First-principles data

4H-SiC in P6_3mc, H at an interstitial site adjacent to C-site O / HSE06 / metastable (+3/+2) triple donor level above the valence band: 1.45 eV / metastable (+3/+2) triple donor level below the conduction band: 1.69 eV / metastable (+1/0) donor level above the valence band: 2.92 eV / metastable (+1/0) donor level below the conduction band: 0.22 eV / metastable (0/-1) acceptor level above the valence band: 2.93 eV / metastable (0/-1) acceptor level below the conduction band: 0.21 eV
monoclinic HfO2 in P2_1/c, O-site S adjacent to Hf-site Lu / r2SCAN (remark: a level of Lu_Hf–S_O may be missing) / metastable (+4/+3) transition level above the valence band: -0.14 eV / metastable (+3/+2) triple donor level above the valence band: 1.26 eV / metastable (+2/+1) double donor level above the valence band: 0.60 eV / metastable (+1/0) donor level above the valence band: 1.80 eV / metastable (0/-1) acceptor level above the valence band: 1.22 eV